Calculated properties

C2 Lu1 O6 Tl1 [R$\bar{3}$, rhombohedral] was studied in PBE0, where its total spin moment equals 0.00 μB/formula unit.

Mg5TiSn2 [C222] was studied in SOGGA (remark: another spin order may be lower), where its total spin moment per formula unit equals 0.84 μB.

La2 N6 V2 Zr1 [I4/mmm, tetragonal] was studied in r²SCAN, where its net magnetic moment equals 0.00 μB per formula unit.

Within r2SCAN+rVV10, In4 Mg3 [Cmmm, orthorhombic] is found to have a total spin moment of 0.00 μB/formula unit.

Within r2SCAN+U, Ba1 Fe3 O12 P3 [Imma, orthorhombic] (remark: the magnetic order is undecided) is found to have a magnetic moment of 0.00 μB per formula unit.

Within r²SCAN, MgTi4C2Se [P-6m2] is found to have a total magnetic moment of 0.00 μB per formula unit.

Se5 Zr3 [Cc, monoclinic] was studied in r2SCAN+rVV10, where its magnetic moment equals 0.00 μB/formula unit.

Within r²SCAN, Al1 Ge14 Si1 [F$\bar{4}$3m, cubic] is found to have a magnetic moment of 0.00 μB/formula unit.

NdCo12B6 [R-3m] was studied in r²SCAN (remark: 4f moments left out), where its magnetic moment per formula unit equals 9.60 μB.

La2 Ru1 Sb1 Se1 [P4/nmm, tetragonal] was studied in GGA-PBE, where its magnetic moment equals 0.00 μB per formula unit.

Er1 Nb1 Si1 [P4/nmm, tetragonal] was studied in r²SCAN (remark: 4f moments left out), where its total spin moment equals 0.65 μB/formula unit.

Au1 Ba1 [Fm$\bar{3}$m, cubic] was studied in r²SCAN, where its net moment equals 0.00 μB/formula unit.

Within r2SCAN+rVV10, Ge1 Pt1 Sr1 [P2$_{1}$3, cubic] is found to have a net moment of 0.00 μB/formula unit.

Within r2SCAN+U, Cu2VO3(AsO4) [Cm] is found to have a magnetic moment of 0.00 μB/formula unit.

Within r²SCAN, Rb1 S2 Y1 [R$\bar{3}$m, rhombohedral] is found to have a net magnetic moment of 0.00 μB/formula unit.

S2 Sc4 Zn1 [I4/mmm, tetragonal] was studied in r²SCAN, where its total magnetic moment equals 0.00 μB/formula unit.

Within r²SCAN, ErTaO4 [C2/c] (remark: 4f moments left out) is found to have a total magnetic moment per formula unit of 0.00 μB.

P2 Pt1 S1 Y2 [C2/m, monoclinic] was studied in r2SCAN+rVV10, where its total spin moment equals 0.00 μB per formula unit.

Mg1 Ni2 Sc1 [Fm$\bar{3}$m, cubic] was studied in r²SCAN, where its magnetic moment per formula unit equals 0.00 μB.

Cu1 Nb2 O6 [C2/m, monoclinic] was studied in GGA-PBEsol (remark: not the ground state), where its magnetic moment equals 1.00 μB per formula unit.

Within r²SCAN, Bi1 F6 Y1 [Amm2, orthorhombic] is found to have a total spin moment of 0.00 μB/formula unit.

Al1 Co6 Ta1 [P$\bar{6}$m2, hexagonal] was studied in AM05 (remark: another spin order may be lower), where its magnetic moment equals 5.53 μB/formula unit.

Within HSE, Al1 F5 Mn1 [Immm, orthorhombic] (remark: other calculations of this phase find no net moment) is found to have a magnetic moment per formula unit of 5.00 μB.

Within r2SCAN+U, xanthiosite (Ni$_{3}$(AsO$_{4}$)$_{2}$) [P2$_{1}$/c, monoclinic] is found to have a total spin moment per formula unit of 0.00 μB.

Within r2SCAN+U, Bi1 Li3 Mn1 O6 [C2, monoclinic] is found to have a magnetic moment of 0.00 μB/formula unit.

Ca1 Cl4 Cr1 [I4/mcm, tetragonal] was studied in r2SCAN+rVV10, where its net moment per formula unit equals 0.00 μB.

Ir1 Li1 [Fd$\bar{3}$m, cubic] was studied in GGA-PBE, where its total spin moment per formula unit equals 0.00 μB.

Within r²SCAN, Ca2 Mg1 O3 [P$\bar{3}$m1, trigonal] is found to have a total magnetic moment per formula unit of 0.00 μB.

NdNi4Al [Cmmm] was studied in r²SCAN (remark: 4f moments left out), where its total spin moment per formula unit equals 0.00 μB.

Within GGA-PBEsol, Ga1 Ru2 Zr1 [Fm$\bar{3}$m, cubic] is found to have a total magnetic moment of 0.00 μB per formula unit.

Within WC, Cr1 Ni5 [P4/mmm, tetragonal] (remark: another spin order may be lower) is found to have a net magnetic moment per f.u. of 2.10 μ_B.

Within HSE, K1 O8 S2 Y1 [C2/m, monoclinic] is found to have a net magnetic moment of 0.00 μB per formula unit.